First-principles data

Task: estimate the r2SCAN+rVV10 result for NbTiSe4 (space group C2/m).
Answer: interband imaginary permittivity ε″ at 0.5 eV 21, interband imaginary permittivity ε″ at 0.75 eV 12, interband imaginary permittivity ε″ at 1 eV 14, interband imaginary permittivity ε″ at 1.25 eV 14, interband imaginary permittivity ε″ at 1.5 eV 14 and interband imaginary permittivity ε″ at 2 eV 6.6

Q: What does r²SCAN give for In2Pt3Si (space group Cmcm)?
A: The interband imaginary permittivity ε″ at 0.5 eV is 70, the interband imaginary permittivity ε″ at 0.75 eV is 39, the interband imaginary permittivity ε″ at 1 eV is 24, the interband imaginary permittivity ε″ at 1.25 eV is 21, the interband imaginary permittivity ε″ at 1.5 eV is 19 and the interband imaginary permittivity ε″ at 2 eV is 14.

Task: estimate the r²SCAN result for TiZrCSb (space group P-6m2).
Answer: interband imaginary permittivity ε″ at 3 eV 12 and interband imaginary permittivity ε″ at 5 eV 11

Task: estimate the r²SCAN result for Er2Au2In (space group P4/mbm).
Answer: interband imaginary permittivity ε″ at 3 eV 12 and interband imaginary permittivity ε″ at 5 eV 5.1

Q: What does r²SCAN give for B1 ThC?
A: The interband imaginary permittivity ε″ at 3 eV is 5.2 and the interband imaginary permittivity ε″ at 5 eV is 8.7.

Task: estimate the r2SCAN+rVV10 result for LaSbSe (space group Imm2).
Answer: interband imaginary permittivity ε″ at 3 eV 7.9 and interband imaginary permittivity ε″ at 5 eV 8.7

Q: What does r²SCAN give for NbIrPd (space group Cmcm)?
A: The interband imaginary permittivity ε″ at 0.5 eV is 27, the interband imaginary permittivity ε″ at 0.75 eV is 33, the interband imaginary permittivity ε″ at 1 eV is 40, the interband imaginary permittivity ε″ at 1.25 eV is 37, the interband imaginary permittivity ε″ at 1.5 eV is 28 and the interband imaginary permittivity ε″ at 2 eV is 30.

Task: estimate the r²SCAN result for Pt2Pr (space group Fd-3m).
Answer: interband imaginary permittivity ε″ at 0.5 eV 56, interband imaginary permittivity ε″ at 0.75 eV 60, interband imaginary permittivity ε″ at 1 eV 56, interband imaginary permittivity ε″ at 1.25 eV 28, interband imaginary permittivity ε″ at 1.5 eV 30 and interband imaginary permittivity ε″ at 2 eV 30

Task: estimate the r²SCAN result for Li3CaZn8 (space group P3m1).
Answer: interband imaginary permittivity ε″ at 3 eV 8.3 and interband imaginary permittivity ε″ at 5 eV 3.1

Q: What does r²SCAN give for GaPdPr (space group Pnma)?
A: The interband imaginary permittivity ε″ at 3 eV is 10 and the interband imaginary permittivity ε″ at 5 eV is 6.9.

Task: estimate the r²SCAN result for Pd3LaO4 (space group Pm-3n).
Answer: interband imaginary permittivity ε″ at 0.5 eV 20, interband imaginary permittivity ε″ at 0.75 eV 5.2, interband imaginary permittivity ε″ at 1 eV 6.0, interband imaginary permittivity ε″ at 1.25 eV 9.2, interband imaginary permittivity ε″ at 1.5 eV 12 and interband imaginary permittivity ε″ at 2 eV 7.0

Q: What does r²SCAN give for GaCuIrMn (space group F-43m)?
A: The interband imaginary permittivity ε″ at 3 eV is 12 and the interband imaginary permittivity ε″ at 5 eV is 7.2.